First-principles data

Calculations on NaCaP3O9 (space group P-1, no. 2) with r2SCAN shifted to the HSE06 gap yield a 589 nm refractive index along an indicatrix axis inclined at 31° to a of 1.58, a refractive index at 589 nm at 38° to the c axis of 1.59 and an index of refraction at 589 nm along a principal axis tilted 39° from b of 1.60.